Simulation summary

crystal & space group & case & theory & remark & result & experiment \\
\hline
Na2FeF5 & C2/c & at 300 K & r2SCAN+U & - & median MFP of heat-carrying phonons 6.7 nm; median speed of heat-carrying phonons 2.2 km/s; median relaxation time τ of the heat carriers 2.5 ps & - \\
B1 TaC & - & - & hybrid DFT (HSE06) & - & G_iso 248 GPa; aggregate Young's modulus 602 GPa; Poisson coefficient ν in the isotropic approximation 0.216; elastic stiffness c11 801 GPa; elastic stiffness c12 130 GPa; elastic stiffness c13 130 GPa & shear modulus 221 GPa, Young's modulus 560 GPa, Poisson's ratio 0.24 (298 K), C11 550 GPa (B1, single crystal, neutron data), C12 150 GPa (B1, single crystal, neutron data) \\
Sc₂Mg₂Hf₃ & Cmmm & - & DFT (r2SCAN) & - & calculated band gap Eg 0.00 eV & - \\
C₆H₁₂K₂MnN₈O₁₆ & P1̄ & - & r2SCAN+U+rVV10 & - & conduction-band effective mass 7.10 mₑ & - \\
TaMnRu2 & P4/mmm & - & PBEsol+SOC & - & DOS within ~0.4 eV of EF 0.614 states/eV per atom; maximum site-projected spin moment 3.240 μ_B; maximum magnitude of the site-projected orbital moment 0.035 μ_B & - \\
a-SiCNH (atomic ratio Si:C:N:H = 45:22:11:22, density 2.372 g/cm³) & - & - & r2SCAN+rVV10 & a learned potential made the glass & isochoric specific heat capacity from harmonic phonons at 500 K 1.09 J/(g K); isochoric specific heat capacity from harmonic phonons at 600 K 1.17 J/(g K) & - \\
TiGa₃Si₂ & Pmmn & - & DFT (r2SCAN) & - & V/N 16.1 Å^3/atom & - \\
thortveitite-type Lu₂Si₂O₇ & - & N substitutional on O (N_O), Wyck. 2c, x/a = 0, y/b = 0, z/c = 0.5 & hybrid DFT (HSE06) & - & (+/0) charge transition level above the VBM 1.39 eV; donor ionization energy (+/0) 5.15 eV; acceptor ionization energy (0/−) 2.87 eV; (0/−) charge transition level below the CBM 3.67 eV & - \\
YPd & Cmcm & - & DFT (r2SCAN) & - & average Bader charge of Y 1.65 e; average Bader charge of Pd -1.65 e & - \\
Ga2Mo3O12 & Pbcn & - & DFT (r2SCAN) & - & ΔEf -2.08 eV/atom & - \\
ordered SnTe₀.₂₅S₀.₇₅ & Pm & - & AFQMC on cohesion (against r2SCAN+rVV10) & - & cohesive energy correction ΔE_coh from AFQMC -0.04 eV/atom & - \\
C₂₅H₂₀Cl₄O₈S₄Si & I4̄ & - & r2SCAN+rVV10 & - & zz component of the Cl electric-field-gradient tensor in its principal axis system 40.5 ×10²¹ V/m²; chlorine electric field gradient (EFG) asymmetry parameter 0.02; Cl quadrupolar coupling constant CQ (absolute value) 80.1 MHz; highest nuclear quadrupole resonance frequency of chlorine 40.0 MHz & - \\